Simulation summary

Task: estimate the a thermal average over PBEsol's bands (fitted to HSE06's, with spin-orbit coupling) result for zincblende BePo.
Answer: m*h,cond (HSE06 bands) 0.300 m₀

Q: What does a thermal average over PBEsol's bands (fitted to HSE06's, with spin-orbit coupling) give for ordered Cd0.5Zn0.5Se (space group P-4m2)?
A: The m*h,cond (HSE06 bands) is 0.715 m₀.